Computed values

| Crystal | Space group | Theory | Result |
|---|---|---|---|
| orthorhombic AlIn₃P₂As₂ | Pmm2 | PET-MAD-S 1.6 (machine-learned potential) | unit cell volume 204.7 Å³; number of formula units Z 1 |
| triclinic C₁₂H₁₈Cd₂Cl₄N₆Se₂ | P1̄ | PET-OMAD-S+D3(BJ) (machine-learned potential) | volume of the unit cell (44 atoms) 509.8 Å³; volume per atom 11.59 Å³ |
| Th31Zr | Pm-3m | DFT-PBEsol | volume of the conventional unit cell 962.2 Å³; number of atoms in the cell 32 |
| Cs2HfF6 | P-3m1 | BEEF-vdW | cell volume V 196.9 Å³; number of formula units Z 1 |